hexagonal ScRu6P4 (space group P-6m2) by DFT (r2SCAN) → nearest-neighbour Ru–P distance 2.29 Å, nearest-neighbour Sc–P distance 2.87 Å
monoclinic RbLa2NbO6 (space group C2/m), at 300 kelvin by DFT (r2SCAN) → κph 3.4 W/(m·K), lattice thermal conductivity κl in the absence of isotopic disorder 3.4 W/(m·K), κL at 100 nm grain size 2.4 W/(m·K), lattice heat diffusivity 1.6 mm²/s, CV/V 2.10 MJ/(m³ K), heat-capacity-weighted anharmonic phonon linewidth as a percentage of frequency 2.5